Simulation summary

formula  symmetry  theory  remark  result
Au2AgZn  Pm, no. 6  r²SCAN  without LO-TO splitting  maximum zone-center phonon frequency (no LO-TO splitting) 184 cm-1
FeTiO3 (iron(II) titanate)  P1, no. 1  r2SCAN+U and HSE06  signs depend on the cell's orientation  piezoelectric stress constant (e21) 0.07 C m⁻²; piezoelectric stress constant (e22) 0.30 C m⁻²; piezoelectric stress constant (e23) -0.06 C m⁻²; piezoelectric stress constant (e24) 0.06 C m⁻²; piezoelectric stress constant (e25) 0.03 C m⁻²; piezoelectric stress constant (e26) 0.17 C m⁻²